DFT results

Crystal & Symmetry & Theory & Formation energy [eV/atom] \\
\hline
LiSr & Pm$\bar{3}$m, No. 221 & PBEsol & 0.03 \\
Mn$_2$Na$_3$S$_4$ & C2, No. 5 & r2SCAN & -1.11 \\
Pr3Al5O12 & Ia-3d & r2SCAN & -3.47 \\
tin dichloride difluoride (SnCl$_2$F$_2$) & I4/mmm, No. 139 & rev-vdW-DF2 & -1.78 \\
lithium tetrafluoronickelate(II) (Li$_2$NiF$_4$) & P2, No. 3 & r2SCAN & -2.74 \\
AsS$_2$Tl & R$\bar{3}$, No. 148 & r²SCAN+rVV10 & -0.28 \\
Gd$_3$NOSe$_2$ & C2/m, No. 12 & r2SCAN & -2.51 \\
LiZnCrF6 & P42nm & r²SCAN+U & -2.96 \\